Simulation summary

* Nb14ZnSn (P4/mmm): r²SCAN absorption of a small sphere in water (400 to 700 nm) 12 μm²/μm³, absorption of a small sphere in water (700 to 1350 nm) 3.3 μm²/μm³
* Ho6Ni2Ga (Immm, orthorhombic): r²SCAN elastic constant (C44) 30.4 GPa, elastic constant (C55) 22.9 GPa, elastic constant (C66) 26.8 GPa
* zinc-blende CdS (F-43m), interstitial Mo, in the growth that favours it most: r²SCAN with HSE06 band edges (remark: further charges may be stable) formation energy with Fermi level at valence band top (charge +1) 2.27 eV
* TaTiNb5Pd (Immm, orthorhombic), +1.2% [100] uniaxial strain: PET-MAD-S 1.6 (machine-learned potential) energy relative to the unstrained cell 0.743 meV/atom, uniaxial stress, positive in tension 1.137 GPa
* Zn5In2Te8 (I-4m2, tetragonal): r²SCAN+rVV10 bulk over shear modulus 1.97, longitudinal sound speed 3.49 km/s, transverse sound speed 1.92 km/s, mean sound speed 2.14 km/s, Debye temperature 204 K, minimum lattice thermal conductivity 0.42 W/(m K)
* Zr3Ni (Cmcm, orthorhombic): r²SCAN mean Bader charge (Zr) 0.61 e, mean Bader charge (Ni) -1.84 e
* Sr3Al2Si2(011) surface (Immm, orthorhombic), Sr-terminated, with Sr and Si beneath: r²SCAN work function 2.85 eV
* Ga2SbP (I-42d, tetragonal): AFQMC on cohesion (against r²SCAN+rVV10) correction by AFQMC to the cohesive energy -0.03 eV per atom
* CsPuBr5 (P-1): r²SCAN+rVV10 magnetisation 0.18 T
* ZrNi2Ga on GaAs(001): r²SCAN interface energy 0.36 J/m²
* KAg2GaF6 (P21/c, monoclinic): r²SCAN energy above hull 17 meV/atom, cohesive energy 3.74 eV/atom, density 4.96 g/cm³
* KLi2YCl6 (R3, rhombohedral): r²SCAN+rVV10 electron mass (in the ab plane) 11 m_e, electron mass (along c) 10 m_e